Calculated properties

LaYO₃ (lanthanum yttrium oxide) in P3m1 / DFT-LDA / cell volume V (5 atoms) 71.27 Å³
MgF2 in P6222 / CHGNet 0.3.0 (machine-learned potential) / cell volume V 196.2 Å³ / number of atoms in the cell 9 / volume per atom 21.80 Å³
Ba2GdInSe5 in Cmc21 / optB86b-vdW / cell volume V (36 atoms) 1072 Å³
Sc₂GaN₃ in Pmmm / r2SCAN meta-GGA / cell volume V 129.6 Å³ / number of formula units Z 2